Simulation summary

2H-moly disulfide (P6₃/mmc, no. 194), nearest-neighbor Ti_{Mo}–N_{S} pair by r2SCAN => Eb (N_{S}× + Ti_{Mo}′ -> (N_{S}–Ti_{Mo})′, energy cost of separating the pair) 0.24 eV, Eb (N_{S}′ + Ti_{Mo}′ -> (N_{S}–Ti_{Mo})′′, energy cost of separating the pair) -0.31 eV
α-quartz silicon(IV) oxide, nearest-neighbor Fᵢ–Hf_{Si} pair by HSE06 (remark: Hf_Si–F_i(+1) can rearrange into a lower defect; Hf_Si–F_i can rearrange into a lower defect; the host may rearrange around Hf_Si–F_i(+1); F_i(+1) can rearrange into a lower defect; F_i can rearrange into a lower defect) => Eb (p-type limit, EF = Ev, energy cost of separating the pair) 0.72 eV
alpha-aluminum(III) oxide, nearest-neighbor Zn_{Al}–Zn_{Al} pair by HSE06 => Eb (p-type limit, EF = Ev, energy cost of separating the pair) -0.10 eV, Eb (EF = Ev + Eg/2, energy cost of separating the pair) -0.46 eV, Eb (n-type limit, EF = Ec, energy cost of separating the pair) -0.46 eV, Eb (neutral defects, energy cost of separating the pair) 0.24 eV
wurtzite zinc monoxide (P6₃mc, no. 186), nearest-neighbor Na_{Zn}–Cl_{O} pair by HSE06 (remark: a level of Na_Zn may be missing) => Eb (Cl_{O}• + Na_{Zn}′ -> (Cl_{O}–Na_{Zn})×, energy cost of separating the pair) 0.68 eV
diamond cubic elemental silicon (Fd3̄m, no. 227), nearest-neighbor Siᵢ–Bi_{Si} pair by HSE06 => Eb (Bi_{Si}• + Siᵢ•• -> (Bi_{Si}–Siᵢ)•••, energy cost of separating the pair) -0.65 eV, Eb (Bi_{Si}• + Siᵢ× -> (Bi_{Si}–Siᵢ)•, energy cost of separating the pair) 0.03 eV, Eb (Bi_{Si}• + Siᵢ′ -> (Bi_{Si}–Siᵢ)×, energy cost of separating the pair) 0.47 eV, Eb (Bi_{Si}× + Siᵢ′ -> (Bi_{Si}–Siᵢ)′, energy cost of separating the pair) 0.65 eV
monoclinic hafnium(IV) oxide, nearest-neighbor S_{O}–C_{O} pair by HSE06 (remark: C_O–S_O(+6) may not be converged; the host may rearrange around C_O(+6); C_O(+6) may not be converged; a level of C_O–S_O may be missing) => Eb (C_{O}•••••• + S_{O}× -> (C_{O}–S_{O})••••••, energy cost of separating the pair) 1.70 eV
monoclinic zirconium(IV) oxide (P2₁/c, no. 14), nearest-neighbor Y_{Zr}–Hf_{Zr} pair by HSE06 => Eb (Hf_{Zr}× + Y_{Zr}× -> (Hf_{Zr}–Y_{Zr})×, energy cost of separating the pair) 0.01 eV, Eb (Hf_{Zr}× + Y_{Zr}′ -> (Hf_{Zr}–Y_{Zr})′, energy cost of separating the pair) 0.01 eV
zinc blende gallium monoarsenide, nearest-neighbor O_{As}–As_{Ga} pair by HSE06 => Eb (p-type limit, EF = Ev, energy cost of separating the pair) 0.71 eV, Eb (EF = Ev + Eg/2, energy cost of separating the pair) 1.87 eV, Eb (neutral defects, energy cost of separating the pair) 1.75 eV
hafnium(IV) silicate (I4₁/amd, no. 141), nearest-neighbor La_{Hf}–Al_{Si} pair by HSE06 (remark: Al_Si–La_Hf can rearrange into a lower defect) => Eb (Al_{Si}× + La_{Hf}′ -> (Al_{Si}–La_{Hf})′, energy cost of separating the pair) 0.08 eV
zinc-blende SiGe (F-43m), B on Ge's site next to interstitial O, an ordered alloy by r2SCAN => Eb (B_{Ge}′ + Oᵢ× -> (B_{Ge}–Oᵢ)′, energy cost of separating the pair) 0.78 eV
wurtzite aluminium nitride (P6₃mc, no. 186), nearest-neighbor V_{Al}–Ca_{Al} pair by HSE06 (remark: Ca_Al–v_Al(+1) can rearrange into a lower defect; the host may rearrange around Ca_Al–v_Al(+1); Ca_Al–v_Al can rearrange into a lower defect; v_Al can rearrange into a lower defect) => Eb (Ca_{Al}× + V_{Al}• -> (Ca_{Al}–V_{Al})•, energy cost of separating the pair) 1.84 eV
wurtzite gallium mononitride (P6₃mc, no. 186), nearest-neighbor V_{Ga}–Mn_{Ga} pair by HSE06 => Eb (p-type limit, EF = Ev, energy cost of separating the pair) 0.30 eV, Eb (EF = Ev + Eg/2, energy cost of separating the pair) 0.81 eV, Eb (n-type limit, EF = Ec, energy cost of separating the pair) -0.88 eV, Eb (neutral defects, energy cost of separating the pair) 0.81 eV
ordered Hf₀.₅Zr₀.₅O₂ (Pc, no. 7), nearest-neighbor Sc_{Hf}–Mg_{Hf} pair, chemically ordered alloy by r2SCAN (remark: the host may rearrange around Mg_Hf(0)) => Eb (Mg_{Hf}× + Sc_{Hf}′ -> (Mg_{Hf}–Sc_{Hf})′, energy cost of separating the pair) 0.94 eV
zinc blende indium monophosphide (F4̄3m, no. 216), nearest-neighbor Zn_{In}–C_{P} pair by HSE06 => Eb (C_{P}′ + Zn_{In}′ + h⁺ -> (C_{P}–Zn_{In})′, energy cost of separating the pair) -0.12 eV, Eb (C_{P}′ + Zn_{In}′ -> (C_{P}–Zn_{In})′′, energy cost of separating the pair) -0.56 eV
β-gallium sesquioxide (C2/m, no. 12), nearest-neighbor Mg_{Ga}–Mg_{Ga} pair by HSE06 => Eb (Fermi level at the host's own trapped hole's level, energy cost of separating the pair) -0.09 eV, Eb (EF = Ev + Eg/2, energy cost of separating the pair) -0.46 eV, Eb (n-type limit, EF = Ec, energy cost of separating the pair) -0.46 eV, Eb (neutral defects, energy cost of separating the pair) -0.02 eV
carbon (Fd3̄m, no. 227), nearest-neighbor Ge_{C}–Ge_{C} pair by HSE06 => Eb (p-type limit, EF = Ev, energy cost of separating the pair) -2.18 eV, Eb (EF = Ev + Eg/2, energy cost of separating the pair) -2.74 eV, Eb (n-type limit, EF = Ec, energy cost of separating the pair) -2.74 eV, Eb (neutral defects, energy cost of separating the pair) -2.74 eV
2H-tungsten(IV) selenide, nearest-neighbor P_{Se}–Nb_{W} pair by HSE06 => Eb (p-type limit, EF = Ev, energy cost of separating the pair) 0.02 eV, Eb (EF = Ev + Eg/2, energy cost of separating the pair) -0.65 eV, Eb (n-type limit, EF = Ec, energy cost of separating the pair) -0.65 eV, Eb (neutral defects, energy cost of separating the pair) 0.02 eV
InGaZnO4 (P2/m), Al on Ga's site next to N on O's site, an ordered alloy by r2SCAN (remark: Al_Ga–N_O(+4) has rearranged away from the named sites; Al_Ga–N_O(+4) may not be converged; N_O(+4) may not be converged) => Eb (Al_{Ga}× + N_{O}•••• -> (Al_{Ga}–N_{O})••••, energy cost of separating the pair) -0.01 eV